First-principles data

Sr11Ge4N6 in P4/nbm
functional: r2SCAN with spin–orbit coupling
VB spin splitting: 0.00 meV
valence-band spin-splitting strength α_v: 0.00 eV Å
spin-orbit-induced spin splitting in the conduction band: 0.00 meV
CB spin-splitting coefficient α: 0.00 eV Å

CuYCsBr5 in No. 15
functional: r2SCAN with spin–orbit coupling
VB spin splitting: 0.00 meV
valence-band spin-splitting strength α_v: 0.00 eV Å
spin-orbit-induced spin splitting in the conduction band: 0.00 meV
CB spin-splitting coefficient α: 0.00 eV Å

CdLiSBr in No. 156
functional: r2SCAN with spin–orbit coupling
VB spin splitting: 0.00 meV
spin-orbit-induced spin splitting in the conduction band: 0.00 meV

CaSb2O4 in No. 12
functional: r2SCAN with spin–orbit coupling
VB spin splitting: 0.00 meV
valence-band spin-splitting strength α_v: 0.00 eV Å
spin-orbit-induced spin splitting in the conduction band: 0.00 meV
CB spin-splitting coefficient α: 0.00 eV Å

C18H14N2O4 in No. 2
functional: r2SCAN with spin–orbit coupling
VB spin splitting: 0.00 meV
valence-band spin-splitting strength α_v: 0.00 eV Å
spin-orbit-induced spin splitting in the conduction band: 0.00 meV
CB spin-splitting coefficient α: 0.00 eV Å

ZrTh2Sr3P6 in No. 12
functional: r2SCAN with spin–orbit coupling
VB spin splitting: 0.00 meV
valence-band spin-splitting strength α_v: 0.00 eV Å
spin-orbit-induced spin splitting in the conduction band: 0.00 meV
CB spin-splitting coefficient α: 0.00 eV Å

Au3Rb3Cl8 in No. 15
functional: r2SCAN with spin–orbit coupling
VB spin splitting: 0.00 meV
valence-band spin-splitting strength α_v: 0.00 eV Å
spin-orbit-induced spin splitting in the conduction band: 0.00 meV
CB spin-splitting coefficient α: 0.00 eV Å

AuLaSe2 in No. 57
functional: r2SCAN with spin–orbit coupling
VB spin splitting: 0.00 meV
valence-band spin-splitting strength α_v: 0.00 eV Å
spin-orbit-induced spin splitting in the conduction band: 0.00 meV
CB spin-splitting coefficient α: 0.00 eV Å

NaScB14 in Imma
functional: r2SCAN with spin–orbit coupling
VB spin splitting: 0.00 meV
valence-band spin-splitting strength α_v: 0.00 eV Å
spin-orbit-induced spin splitting in the conduction band: 0.00 meV
CB spin-splitting coefficient α: 0.00 eV Å

RbBaAsSe4 in P21/m
functional: r2SCAN with spin–orbit coupling
VB spin splitting: 0.00 meV
valence-band spin-splitting strength α_v: 0.00 eV Å
spin-orbit-induced spin splitting in the conduction band: 0.00 meV
CB spin-splitting coefficient α: 0.00 eV Å

K3WOS4H in No. 31
functional: r2SCAN with spin–orbit coupling
VB spin splitting: 0.00 meV
spin-orbit-induced spin splitting in the conduction band: 7 meV
CB spin-splitting coefficient α: 0.06 eV Å

Ti4CaN6 in No. 63
functional: r2SCAN with spin–orbit coupling
VB spin splitting: 0.00 meV
valence-band spin-splitting strength α_v: 0.00 eV Å
spin-orbit-induced spin splitting in the conduction band: 0.00 meV
CB spin-splitting coefficient α: 0.00 eV Å